A7 P (R-3m) by r2SCAN => plasma energy 3.2 eV, root mean square Fermi speed 0.67 ×10⁶ m/s, states of both spins at Fermi level 0.14 per eV per atom, electron phonon coupling lambda 0.46, transport electron phonon coupling 0.47, phonon energy below which half of the transport coupling lies 21 meV
CsYbI3 (Pnma, no. 62) by HSE06 => lattice constant c 8.610 Å
Li3MnSbO6 (C2, no. 5) by r2SCAN+U => mean electron mass 7.20 electron masses
Co2NiSi (I-4m2, no. 119) by r2SCAN => absorption of a small sphere in water (400 to 700 nm) 14 μm²/μm³, absorption of a small sphere in water (700 to 1350 nm) 4.9 μm²/μm³
Cu8Ge (I4/mmm, no. 139) by r2SCAN => calculated band gap 0.00 eV
PTeCl9 (Ima2) by r2SCAN+rVV10 => non-polar reference's energy above the crystal 22.7 meV/atom
ZrNb2Al5 (I4/mmm) by r2SCAN => states at the Fermi level per eV per atom of its element (Zr 4d) 0.62, states at the Fermi level per eV per atom of its element (Nb 4d) 0.70, states at the Fermi level per eV per atom of its element (Al 3p) 0.16
Mg3Ag3Ga2 (P-62m, no. 189) by r2SCAN => energy of formation -0.11 eV per atom
Na3AuGe4 (Pmmn, no. 59) by r2SCAN => mean interband ε2 from 800 to 2500 nm 18
SrPd5Ge3 (Cmcm, no. 63) by r2SCAN => absorption of a small sphere in water (400 to 700 nm) 21 μm²/μm³, absorption of a small sphere in water (700 to 1350 nm) 5.1 μm²/μm³
K2LiCoF6 (Immm, no. 71) by r2SCAN+U => shear modulus 24.5 GPa, Young's modulus 64.2 GPa, Poisson ratio 0.31, density 3.42 g/cm³, hydrostatic bulk modulus 55.7 GPa, universal anisotropy index 2.4
Zr2Ti2GeSi (P4mm) by r2SCAN => reflectance (450 nm) 49 %, reflectance (550 nm) 50 %, reflectance (633 nm) 51 %, reflectance (650 nm) 51 %
Ti6Al2N (I4/mmm, no. 139) by r2SCAN => nearest neighbours (Ti–N) 2.08 Å, nearest neighbours (Ti–Al) 2.87 Å
Y2CoIr4P3 (P-4m2, no. 115) by r2SCAN => field gradient Vzz (Y) -2.83 ×10²¹ V/m², field gradient's asymmetry (Y) 0.19, field gradient Vzz (Co) 5.83 ×10²¹ V/m², field gradient's asymmetry (Co) 0.00, quadrupole coupling size (Co) 59.2 MHz, highest NQR line (Co) 12.7 MHz
ScPo (P6_3/mmc, no. 194) by r2SCAN, from the Fermi surface => mean plasma frequency 2.40 eV
Mn2Pd3Pt (Cmmm, no. 65) by r2SCAN => resistivity times mean free path along worst axis 20.6 ×10⁻¹⁶ Ω m²